DFT results

Fm-3m ZrN(100) on Imma Ca3GeO(121)
functional: r2SCAN+rVV10 with HSE06 band edges
remark: this method failed a lab check: a barrier's change between two metals on one substrate
electron barrier: 0.780 eV
hole barrier: -0.170 eV

monolayer MoSe2 on Bi(0001)
functional: r2SCAN+rVV10 with HSE06 band edges
remark: this method failed a lab check: a barrier's change between two contacts, against spectra
electron barrier: 0.272 eV
hole barrier: 1.53 eV

TaPd3/6H-SiC(0001)
functional: r2SCAN with HSE06 band edges
remark: this method failed its lab check
electron barrier: 1.39 eV
hole barrier: 1.52 eV

MgAg(110) [Pm-3m]/CdTe(110) [F-43m]
functional: r2SCAN+rVV10 with HSE06 band edges
remark: this method failed a lab check: a barrier's change between two metals on one substrate
electron barrier: 0.25 eV
hole barrier: 1.04 eV

Pt3Ga on AlAs(110)
functional: r2SCAN with HSE06 band edges
remark: this method failed its lab check
electron barrier: 0.72 eV
hole barrier: 1.27 eV

SrSi/H-terminated diamond(110)
functional: r2SCAN with HSE06 band edges
remark: this method failed its lab check
electron barrier: 3.33 eV
hole barrier: 1.97 eV

MoB(001) [I4_1/amd]/GaP(110) [F-43m]
functional: r2SCAN+rVV10 with HSE06 band edges
remark: this method failed a lab check: a barrier's change between two metals on one substrate
electron barrier: 0.72 eV
hole barrier: 1.50 eV

PdCoO2(01-12) [R-3m]/HfO2(11-1) [P2_1/c]
functional: r2SCAN+rVV10 with HSE06 band edges
remark: this method failed a lab check: a barrier's change between two metals on one substrate
electron barrier: 2.74 eV
hole barrier: 2.92 eV

ZrO2(101) (tetragonal zirconia type)/Pd(111) interface
functional: r2SCAN+rVV10 with HSE06 band edges
electron barrier: 2.50 eV

NbRu(111) [P4/mmm]/HfGeTe4(010) [Cmc2_1]
functional: r2SCAN+rVV10 with HSE06 band edges
remark: this method failed a lab check: a barrier's change between two metals on one substrate
electron barrier: 0.31 eV
hole barrier: 0.35 eV

P42/mnm TaO2(100) on Pbcn MgNb2O6(100)
functional: r2SCAN+rVV10 with HSE06 band edges
remark: this method failed a lab check: a barrier's change between two metals on one substrate
electron barrier: 0.67 eV
hole barrier: 4.51 eV

Ti3AlC(100) [Pm-3m]/CdSe(110) [F-43m]
functional: r2SCAN+rVV10 with HSE06 band edges
remark: this method failed a lab check: a barrier's change between two metals on one substrate
electron barrier: -0.46 eV
hole barrier: 1.85 eV

monolayer WSSe (Se side down) on graphite
functional: r2SCAN+rVV10 with HSE06 band edges
remark: this method failed a lab check: a barrier's change between two contacts, against spectra
electron barrier: 1.19 eV
hole barrier: 0.742 eV

Pt2Si(100) [I4/mmm]/CaZrO3(010) [Pnma], coincidence cell 4
functional: r2SCAN+rVV10 with HSE06 band edges
remark: this method failed a lab check: a barrier's change between two metals on one substrate
electron barrier: 2.54 eV
hole barrier: 3.09 eV

Re/AlGaAs2(001)
functional: r2SCAN with HSE06 band edges
remark: this method failed a lab check: a barrier's change between two contacts on one III–V crystal; this method failed a lab check: a barrier's change between two nitrides or other such compounds on Si or Ge
electron barrier: 1.05 eV
hole barrier: 0.69 eV

Ag2F(10-10) [P-3m1]/ZnGa2O4(100) [Fd-3m]
functional: r2SCAN+rVV10 with HSE06 band edges
remark: this method failed a lab check: a barrier's change between two metals on one substrate
electron barrier: 2.04 eV
hole barrier: 2.38 eV

Ti9Se2(010) [Pbam]/MgO(100) [Fm-3m]
functional: r2SCAN+rVV10 with HSE06 band edges
remark: this method failed a lab check: a barrier's change between two metals on one substrate
electron barrier: 2.60 eV
hole barrier: 4.09 eV

TaN(100) [Fm-3m]/BPO4(100) [I-4]
functional: r2SCAN+rVV10 with HSE06 band edges
remark: this method failed a lab check: a barrier's change between two metals on one substrate
electron barrier: 2.92 eV
hole barrier: 6.72 eV

GaN/Nb0.6Be0.4O1.63N0.18 interface
functional: r2SCAN with hybrid band edges
remark: a learned potential made the glass; this method failed a lab check: barrier for electrons
electron barrier: 0.802 eV

Mo(100) [Im-3m]/NaCl(100) [Fm-3m]
functional: r2SCAN+rVV10 with HSE06 band edges
remark: this method failed a lab check: a barrier's change between two metals on one substrate
electron barrier: 1.06 eV
hole barrier: 5.63 eV

Ag(100) [Fm-3m]/Y3GaO6(110) [Cmc2_1]
functional: r2SCAN+rVV10 with HSE06 band edges
remark: this method failed a lab check: a barrier's change between two metals on one substrate
electron barrier: 2.15 eV
hole barrier: 3.29 eV

Fddd TiGe2(010) on Cmce Ba5Sb4(201)
functional: r2SCAN+rVV10 with HSE06 band edges
remark: this method failed a lab check: a barrier's change between two metals on one substrate
electron barrier: 0.21 eV
hole barrier: 0.50 eV

Zr2Cu/BeTe(110)
functional: r2SCAN with HSE06 band edges
remark: this method failed its lab check
electron barrier: 1.44 eV
hole barrier: 0.97 eV

P63/mmc Zr3Al3C5(0001) on P63/m Si3N4(10-10)
functional: r2SCAN+rVV10 with HSE06 band edges
remark: this method failed a lab check: a barrier's change between two metals on one substrate
electron barrier: 3.28 eV
hole barrier: 2.51 eV

P6/mmm YGa2(0001) on P63mc AlN(0001)A, fit 3
functional: r2SCAN+rVV10 with HSE06 band edges
remark: this method failed a lab check: a barrier's change between two metals on one substrate
electron barrier: 2.50 eV
hole barrier: 3.14 eV

Al(111) [Fm-3m]/BaCO3(100) [Pnma]
functional: r2SCAN+rVV10 with HSE06 band edges
remark: this method failed a lab check: a barrier's change between two metals on one substrate
electron barrier: 2.19 eV
hole barrier: 4.08 eV

Ti5Si4(001) [P4_12_12]/SrPo(100) [Fm-3m]
functional: r2SCAN+rVV10 with HSE06 band edges
remark: this method failed a lab check: a barrier's change between two metals on one substrate
electron barrier: 0.82 eV

Pt(100) [Fm-3m]/ErNiSb(100) [F-43m]
functional: r2SCAN+rVV10 with HSE06 band edges
remark: this method failed a lab check: a barrier's change between two metals on one substrate; 4f levels left out
electron barrier: 0.21 eV
hole barrier: 0.19 eV

monolayer antimonene on Cu(100)
functional: r2SCAN+rVV10 with HSE06 band edges
remark: this method failed a lab check: a barrier's change between two contacts, against spectra
electron barrier: 0.759 eV
hole barrier: 0.710 eV

InSb/Zr0.3Ti0.7O2 interface
functional: r2SCAN with hybrid band edges
remark: a learned potential made the glass; this method failed its lab check
electron barrier: 1.80 eV
hole barrier: 2.793 eV

Nb3Os/SiGe(110)
functional: r2SCAN with HSE06 band edges
remark: this method failed its lab check
electron barrier: 0.60 eV
hole barrier: 0.44 eV

BaNbO3(111) [Pm-3m]/Tl2BeF4(100) [Pnma]
functional: r2SCAN+rVV10 with HSE06 band edges
remark: this method failed a lab check: a barrier's change between two metals on one substrate
electron barrier: 1.39 eV
hole barrier: 3.68 eV